First-principles data

| formula | symmetry | method | result |
|---|---|---|---|
| NiNb2 | Fmmm | DFT-HSE06 | unit cell volume (Z = 4) 182.5 Å³ |
| ThIBr3 | C2/m | r2SCAN+rVV10 | unit cell volume (20 atoms) 769.2 Å³ |
| PbPtLa | P-62m | r2SCAN+rVV10 | unit cell volume 221.0 Å³; number of formula units Z 3; volume per atom 24.56 Å³ |
| ZrBaO2 | Pma2 | DFT-r2SCAN | unit cell volume (48 atoms) 929.8 Å³ |